Simulation summary

intermetallic PtNi$_2$Cu$_3$(0001) surface (R$\bar{3}$m, no. 166), 6.3 Å film by PBEsol+DMFT -> Sommerfeld coefficient γ 31.812 mJ/(mol K²)
intermetallic HfMnIr$_2$ (P4/mmm, no. 123) by r2SCAN meta-GGA -> E above hull 0.0 meV atom⁻¹, cohesive energy 6.80 eV per atom, total DOS at the Fermi energy 0.29 per eV per atom, γ$_{band}$ 2.72 mJ/(mol K²), ρ 16.46 g cm⁻³, ΔH$_f$ (incl. SOC) -0.831 eV per atom